Simulation summary

Compound; Space group; Functional; Result
Ag1 F5 Sc1; No. 71; r²SCAN; "electrons per atom (filled shells, Ag 4d) 9.3; band centre from the valence band top (filled shells, Ag 4d) -2.19 eV; electrons per atom (filled shells, Sc 3d) 1.0; band centre from the valence band top (filled shells, Sc 3d) -3.55 eV; electrons per atom (filled shells, F 2p) 5.6; band centre from the valence band top (filled shells, F 2p) -2.82 eV"
Al5 As2 N2 Sb1; No. 8; HSE06; calculated band gap 0.0 eV